Compound, Symmetry, Method, Ideal polarisation reversal field [MV/cm]
PbBiO(AsO4), C2/m, a symmetry test for polarity (on r2SCAN's structure), 0